{"formula": "SrAl₂Sb₂O₇", "sg": "R32", "xc": "r2SCAN with HSE06 band edges", "n-type pinning energy below the conduction band minimum [eV]": 0.65}
{"formula": "Ba₄TiSb₄", "sg": "P4₂/nmc", "xc": "r2SCAN+rVV10 with HSE06 band edges", "n-type pinning energy below the conduction band minimum [eV]": -0.04}